DFT results

- Nb3WO8 in Cmmm, at 3 GPa: rSCAN theoretical bandgap 0.00 eV
- W2TcAsSe5 in Cm: HSE06 hybrid DFT theoretical bandgap 1.37 eV